DFT results

formula	space group	system	theory	result
GaInAl2O6	P-3m1	-	GGA-PBEsol	volume per atom 10.2 Å^3/atom
EuLaZn$_{3}$In	P3m1	-	r²SCAN	volume per atom 24.5 Å^3/atom
Ti$_{8}$MnPd$_{3}$	P4/mmm	-	r²SCAN	EFG V$_{zz}$ (Mn) 0.43 ×10²¹ V/m²; asymmetry parameter of the electric field gradient at Mn 0.00; Mn quadrupolar coupling magnitude 3.45 MHz; highest nuclear quadrupole resonance frequency of manganese 1.03 MHz
NaBaPt$_{2}$Pb$_{4}$	Amm2	-	r²SCAN	resistivity–mean free path product along the worst axis 27.2 ×10⁻¹⁶ Ω m²
TaW3	Cmcm	(010) surface, ending in TaW3 over TaW3	r²SCAN	scalar surface stress ½ Tr f (positive if tensile) 4.4 N/m
Y2Bi2O	C2/m	-	r²SCAN+rVV10	modulus of rigidity 30 GPa; elastic modulus (E) 78 GPa
C$_{8}$H$_{12}$Ag$_{2}$N$_{4}$O$_{6}$S	C2/c	-	r²SCAN+rVV10	E$_{hull}$ 245 meV atom⁻¹; cohesive energy of the solid 4.49 eV/atom; density 2.64 g/cc
Sc$_{3}$Ir$_{4}$Al	Pmmm	-	r²SCAN	EFG V$_{zz}$ (Al) -0.89 ×10²¹ V/m²; asymmetry parameter of the electric field gradient at Al 0.85; Al quadrupolar coupling magnitude 3.16 MHz; highest nuclear quadrupole resonance frequency of aluminum 0.856 MHz